Crystal  Symmetry  Method  Phonon contribution to the resistivity at 77 K from Ziman's formula with the r2SCAN functional and any spin-orbit coupling (SOC) correction [uOhm cm]
trigonal Hf<sub>6</sub>N  P-31m, trigonal  the Boltzmann equation for a metal (r2SCAN, scaled by Ziman's formula, with PBEsol's spin-orbit correction)  15.77